Simulation summary

| Compound | Symmetry | Case | Method | Remark | Result |
|---|---|---|---|---|---|
| TlNdSe2 | R-3m | - | HSE06 | - | volume 31.1 Å3/atom |
| Ir3Si2 | P-3m1 | - | r2SCAN | - | E_form -0.68 eV per atom |
| BaFeGe2 | C2/m | - | r2SCAN | metallic, and in good metals electrons carry most of the heat | K/G 1.88; longitudinal acoustic velocity 4.03 km s⁻¹; transverse acoustic velocity 2.25 km s⁻¹; mean acoustic wave velocity 2.50 km s⁻¹; Debye temperature θ_D 261 K; glass limit of κ_lat 0.58 W/m-K |
| LuGdO4 | Cm | - | PBEsol | - | D_calc 8.711 g/cm³; mean nearest-neighbour distance 1.972 Å; lattice parameter along the a axis 6.752 Å; b-axis lattice constant 3.685 Å; unit-cell parameter c 6.106 Å; conventional unit-cell parameter β 96.14 deg |
| C14H24Ge2 | C2/m | - | HSE06+D3 | - | volume 10.0 Å3/atom |
| ordered Cd0.25Zn0.75O | P3m1 | temp. 300 K | r2SCAN | - | median mean free path of heat-carrying phonons 31 nm; median group velocity of heat-carrying phonons 2.2 km s⁻¹; median phonon lifetime (heat-carrying modes) 16 ps |
| LiPdIrF6 | P-31c | - | r2SCAN | - | effective mass of electrons in the (001) plane 39 mₑ |
| zinc-blende aluminium arsenide | F-43m | S–vacancy pair moving on the As sublattice, q = -2 | r2SCAN | - | migration energy (E_m) for three-dimensional transport 2.84 eV; highest saddle-point energy for solute jumps 2.36 eV |
| LaAg3Cl6 | R-3 | - | r2SCAN+rVV10 | - | volume 26.1 Å3/atom |
| amorphous WO3 | - | holes trapped by the film itself, mean over sites | r2SCAN | the same calculation in HSE06 failed its lab check; a learned potential made the glass | (2+/+) thermodynamic transition level above the valence band edge 1.03 eV; (+/0) thermodynamic transition level above the valence band edge 0.24 eV; (2+/0) thermodynamic transition level above the valence band edge 0.64 eV |
| ScRhSb | Pnma | - | r2SCAN | - | E_form -0.99 eV per atom |
| NdAg2Si2 | I4/mmm | - | r2SCAN | - | resistivity–mean free path product along the worst axis 21.3 ×10⁻¹⁶ Ω m² |
| Sr2MgPd4Bi3 | P-4m2 | - | r2SCAN+rVV10 | - | unscreened Drude plasma frequency ħω_p 3.88 eV; minimum Drude plasma frequency over polarization directions 2.94 eV; energy of the lowest plasmon mode 11.19 eV; −ε′/ε″ (633 nm) 0.47; solar absorptivity of the opaque material 44 %; luminous transmittance T_lum for a 10 nm thin film 44 % |
| TiNb4Al | P21/m | - | r2SCAN | - | average net Bader charge per Ti atom 1.02 e; average net Bader charge per Nb atom -0.20 e; average net Bader charge per Al atom -0.22 e |
| C8H8O4F2 | P-1 | - | HSE06 | - | calculated minimum direct band gap 3.32 eV; calculated band gap with SOC 3.29 eV |
| CaSc3Al8 | P3m1 | - | r2SCAN | - | interband ε_2 at 0.5 eV 89; interband ε_2 at 0.75 eV 46; interband ε_2 at 1 eV 32; interband ε_2 at 1.25 eV 22; interband ε_2 at 1.5 eV 23; interband ε_2 at 2 eV 24 |
| V6SiC3 | P21/m | wavelength: 633, thickness: 10 | PBEsol | - | colour coordinate b* 4; C*_ab 4; solar absorptivity of a planar surface 41 %; visible light transmission (VLT) at 10 nm film thickness 21 %; width of the hyperbolic energy window 0.00 eV; reflectance contrast between polarisations at 633 nm 1 points |
| C2H8FN4O4P | Cc | -1.5% strain along the [001] axis, no transverse cell relaxation | HSE06+D3 | - | mean nearest-neighbour distance 1.151 Å; min. F–1NN distance 1.572 Å; maximum distance from F to its first-shell neighbors 1.572 Å |
| ZrRh2Si2 | P21/m | - | r2SCAN | metallic, and in good metals electrons carry most of the heat | K/G 2.94; longitudinal acoustic velocity 6.17 km s⁻¹; transverse acoustic velocity 2.99 km s⁻¹; mean acoustic wave velocity 3.36 km s⁻¹; Debye temperature θ_D 402 K; glass limit of κ_lat 1.1 W/m-K |
| FePt5 | Cmmm | - | SOGGA | - | volume 14.4 Å3/atom |
| ZrTiV3Ir | R3m | - | PET-OMat-S (machine-learned potential) | - | lowest optical phonon frequency at Γ (imaginary shown as negative) 146.1 1/cm |
| Ti2MoGa3 | Cmmm | - | r2SCAN | - | modulus of elasticity in shear 77.0 GPa; Young's modulus of elasticity 196 GPa; Poisson's ratio σ 0.28; D_calc 7.20 g/cm³; incompressibility K 146 GPa; universal elastic anisotropy (A_U) 1.1 |
| melt-quenched amorphous Si89H11 (density 2.263 g/cm³) | - | - | r2SCAN+rVV10 | a learned potential made the glass; this method failed its lab check; its conductivities tend to be low | k_AF (T = 300 K) 0.701 W/m-K; 300 K thermal diffusivity 0.412 mm²/s |
| Sc4BiP2 | Cmcm | - | r2SCAN | metallic, and in good metals electrons carry most of the heat | K/G 1.83; longitudinal acoustic velocity 5.42 km s⁻¹; transverse acoustic velocity 3.04 km s⁻¹; mean acoustic wave velocity 3.39 km s⁻¹; Debye temperature θ_D 361 K; glass limit of κ_lat 0.82 W/m-K |
| Sr3Bi2O | Cmcm | - | SevenNet-0 (machine-learned potential) | - | B_0 28 GPa |
| CaAu2GeS4 | I222 | - | r2SCAN | - | volume 24.1 Å3/atom |
| Ba4Pt2Br | R-3m | - | r2SCAN+rVV10 | - | Fermi-level DOS projected onto Ba 5d orbitals (per eV per Ba atom) 0.55; Fermi-level DOS projected onto Pt 5d orbitals (per eV per Pt atom) 0.032; Fermi-level DOS projected onto Br 4p orbitals (per eV per Br atom) 0.039 |
| Tl3Mn2PuSe6 | C2/m | - | r2SCAN+rVV10 | - | saturation magnetization 0.49 T; spin polarization at the Fermi level 95 % |
| RbF (100) on KNdS2 (10-14) | - | - | r2SCAN+rVV10 | - | work of interfacial separation 0.33 J/m2; minimum interfacial distance 2.30 Å; interface dipole potential -2.15 eV |
| Bi3In5S12 | C2/m | point defect S_{i} | r2SCAN with HSE06 band edges | further charges may be stable | (0/2-) thermodynamic transition level above the valence band edge 2.08 eV; (0/2-) thermodynamic transition level below the conduction band edge 0.01 eV |
| LiLaGe | P-62m | - | r2SCAN | - | electronic DOS at the Fermi energy 0.017 per eV per atom |
| vanadium(II) sulfide | Pmmn | - | PBEsol+DMFT at 600 K | - | relative DMFT spectral weight of the magnetic ions at the poorer gap edge (taken as 0 for no gap or a gap set by a wide band) 86 % |